| compound | space group | functional | result |
|---|---|---|---|
| CoTi(SO4)3 | #9 | r2SCAN+U | E_above_hull 0.0 meV atom⁻¹; density 2.83 g/cm^3 |
| RbCu3O2 | #164 | r2SCAN | E_above_hull 11 meV atom⁻¹; energy of cohesion 3.80 eV per atom; density 4.38 g/cm^3 |
| GeSi2O6 | #15 | r2SCAN | E_above_hull 42 meV atom⁻¹; energy of cohesion 5.94 eV per atom; density 2.97 g/cm^3 |
| GeOsS | #31 | r2SCAN | E_above_hull 0.0 meV atom⁻¹; energy of cohesion 5.30 eV per atom; density 10.17 g/cm^3; DFT+SOC formation energy -0.298 eV per atom |
| C18H26K2N2O4S4 | P-1 | r2SCAN+rVV10 | E_above_hull 121 meV atom⁻¹; energy of cohesion 4.52 eV per atom; density 1.56 g/cm^3 |
| BaScTe2F | P4/mmm | r2SCAN+rVV10 | E_above_hull 55 meV atom⁻¹; energy of cohesion 4.89 eV per atom; density 5.42 g/cm^3; DFT+SOC formation energy -2.422 eV per atom |
| Na2LiSnBr6 | #146 | r2SCAN+rVV10 | E_above_hull 63 meV atom⁻¹; energy of cohesion 2.95 eV per atom; density 3.71 g/cm^3; DFT+SOC formation energy -1.321 eV per atom |
| K2TlPaS4 | #10 | r2SCAN+rVV10 | E_above_hull 18 meV atom⁻¹; energy of cohesion 4.42 eV per atom; density 4.71 g/cm^3; DFT+SOC formation energy -1.485 eV per atom |
| BaAg2Te2Se6 | #2 | r2SCAN+rVV10 | E_above_hull 73 meV atom⁻¹; energy of cohesion 3.15 eV per atom; density 6.00 g/cm^3; DFT+SOC formation energy -0.435 eV per atom |
| strontium gallate | #122 | r2SCAN | E_above_hull 97 meV atom⁻¹; energy of cohesion 5.05 eV per atom; density 5.16 g/cm^3 |
| Zn2PtO4 | #95 | r2SCAN | E_above_hull 0.0 meV atom⁻¹; energy of cohesion 4.09 eV per atom; density 8.31 g/cm^3; DFT+SOC formation energy -1.245 eV per atom |
| ScNbNi2Sn2 | #31 | r2SCAN | E_above_hull 0.0 meV atom⁻¹; energy of cohesion 4.96 eV per atom; density 7.47 g/cm^3; DFT+SOC formation energy -0.580 eV per atom |